According to r2SCAN, SnBa2Cs2Te in Pmc21 (non-spin-polarized) has an enthalpy of formation of -0.93 eV/atom.